Computed values

Compound & Space group & System & Theory & Remark & Result & measured \\
\hline
rhombohedral PdHfF6 & R-3, #148 & - & r2SCAN meta-GGA & - & energy above the hull (EAH) 36 meV/atom; cohesive energy 5.01 eV per atom; volumetric mass density 5.45 g/cm3; energy of formation including the spin-orbit interaction -3.040 eV per atom & - \\
monoclinic PbMnPuO5 & C2/c, #15 & - & r²SCAN+U & - & modulus of the Mn atomic spin moment with SO coupling 3.86 μ_B; modulus of the Pu atomic spin moment with SO coupling 2.12 μ_B; net spin magnetisation including spin-orbit coupling 6.89 μB per formula unit & - \\
ScZrGa & P63/mmc & - & r2SCAN meta-GGA & - & shear modulus 48.1 GPa; Young's modulus E 123 GPa; lateral contraction ratio ν 0.27; volumetric mass density 5.64 g/cm3; inverse volume compressibility 90.4 GPa; universal anisotropy factor A_U 0.45 & - \\
MgMnIn4Se8 & R3m & - & r²SCAN+rVV10 & without LO-TO splitting & top zone-centre optical mode 283 1/cm & - \\
orthorhombic CsRbLi4BiSb & Pmm2, #25 & at 4 gigapascals & vdW-DF2 & - & frequency of the lowest Γ-point optical mode (negative values denote imaginary frequencies) 46.00 1/cm & - \\
trigonal RbPmMgBr6 & P-31c, #163 & - & r²SCAN+rVV10 shifted to the HSE06 gap & 4f levels left out & direct absorption onset at α = 1 μm⁻¹ 5.46 eV; computed absorption onset energy minus bandgap 0.08 eV; direct absorption onset at α = 10 μm⁻¹ 5.59 eV; α at 589 nm (direct transitions only) 0.00 per μm; photovoltaic efficiency limit of a 0.5 μm film from direct optical transitions 0.0 % & - \\
trigonal FrPtIO6 & P312, #149 & - & HSE06 hybrid DFT & - & computed band gap 3.80 eV & - \\
tetragonal Sc2ZrPd & P4/mmm, #123 & - & LAK & - & DOS near E_F (about ±0.2 eV) 1.044 states/eV per atom; Fermi velocity averaged over the Fermi surface 3.076 10⁵ m/s & - \\
orthorhombic BaNb8O14 & Pbam, #55 & - & r2SCAN meta-GGA & - & energy above the hull (EAH) 0.0 meV/atom; cohesive energy 6.83 eV per atom; volumetric mass density 6.39 g/cm3 & - \\
hydroxyl topaz (Al2SiO4(OH)2) & Pnma, #62 & - & r²SCANh & - & ΔH_f -2.64 eV per atom & - \\
monoclinic Ag2HgSiSeS3 & Cm, #8 & - & r2SCAN meta-GGA & - & frequency of the strongest Raman-active phonon 187 1/cm; area percentage of the strongest Raman peak 17; absolute Raman efficiency of the dominant peak 1700 ×10⁻⁹ per cm per sr; Raman efficiency (total) 9800 ×10⁻⁹ per cm per sr; average electronic dielectric constant 7.26 & - \\
monoclinic Rb2Zn3F8 & C2/m, #12 & - & HSE06 hybrid DFT & - & computed band gap 6.59 eV & - \\
monoclinic Ti(SO4)2·2H2O & P21/c, #14 & - & r²SCAN+rVV10 & - & CBM effective mass 9.50 m_e & - \\
Bi2O3 & Fdd2 & - & DFT (PBEsol) & - & frequency of the lowest Γ-point optical mode (negative values denote imaginary frequencies) 15.85 1/cm; average high-frequency dielectric constant 5.089; n_avg (long-wavelength limit, mean over directions) 2.256 & Bi2O3 (α (bismite), P21/c): refractive index 2.42 (at 589 nm) \\
orthorhombic La2Pt8Sb & Amm2, #38 & - & r2SCAN meta-GGA & - & shortest Pt–Sb distance 2.45 angstrom; Pt–Pt nearest-neighbor distance 2.67 angstrom; shortest La–Pt distance 3.02 angstrom & - \\
rhombohedral RaGa2Br6 & R3, #146 & - & r²SCAN+D3(BJ) & without LO-TO splitting & top zone-centre optical mode 306 1/cm & - \\